Simulation summary

Within r²SCAN, the niobium germanide NbGe₂ in I4/mmm is found to have a volume of the conventional unit cell of 97.58 Å³ and a number of atoms in the cell of 6.
rock salt CdS in Fm3̄m was studied in LDA, where its volume of the conventional unit cell equals 152.5 Å³, its number of formula units Z equals 4 and its volume per atom equals 19.07 Å³.
Within HSE06, Au₂Ga₂Te₃Se in C2 is found to have a volume of the conventional unit cell of 458.0 Å³ and a number of atoms in the cell of 16.
Within r2SCAN+U, the thallium zinc manganese fluoride Tl₃Zn₂MnF₉ in P3̄m1 is found to have a volume of the conventional unit cell (15 atoms) of 216.2 Å³.
the tungsten indium carbide W₂InC in P6₃/mmc was studied in r²SCAN, where its volume of the conventional unit cell (8 atoms) equals 117.4 Å³.
MnPdGa₂ intermetallic in P4/mmm was studied in PBEsol, where its volume of the conventional unit cell equals 53.81 Å³ and its number of atoms in the cell equals 4.
Within r²SCAN, CuInGe₂O₆ in R3 is found to have a volume of the conventional unit cell (hexagonal axes, 30 atoms) of 323.3 Å³ and a volume per atom of 10.78 Å³.
Mn3Ga4 in R-3m was studied in PET-OMat-S (machine-learned potential), where its volume of the conventional unit cell (hexagonal axes) equals 309.8 Å³ and its number of formula units Z equals 3.
Zr₂CN in Pnnm was studied in LDA, where its volume of the conventional unit cell equals 96.07 Å³, its number of atoms in the cell equals 8 and its volume per atom equals 12.01 Å³.
Ba₃CaPd intermetallic in Cm was studied in r²SCAN, where its volume of the conventional unit cell equals 934.6 Å³, its number of atoms in the cell equals 20 and its volume per atom equals 46.73 Å³.
Within PET-OMat-S (machine-learned potential), 15R-ZnS in R3m is found to have a volume of the conventional unit cell (hexagonal axes) of 606.4 Å³ and a number of formula units Z of 15.
B2 TiRu was studied in revPBE, where its volume of the conventional unit cell equals 29.79 Å³ and its number of formula units Z equals 1.